First-principles data

According to r²SCAN, Ca<sub>2</sub>InSn (No. 225) has a Sn 5p PDOS per atom integrated over occupied states of 3.5 and an occupied Sn 5p band center relative to the Fermi level of -2.03 eV.
According to LDA, RbScSnBr<sub>6</sub> (No. 149) (remark: doubtful) has a hole effective mass (harmonic mean over directions) of 4.644 m_0.
According to PBEsol, CoSnBiSb (No. 6) has a calculated VBM–CBM gap of 0.0 eV.
According to r2SCAN+rVV10, silicon monotelluride (SiTe) (No. 36) has an interlayer slip barrier per unit area of 6.27 meV Å⁻² and a sliding energy barrier (higher value if there are two interlayer gaps) of 6.27 meV Å⁻².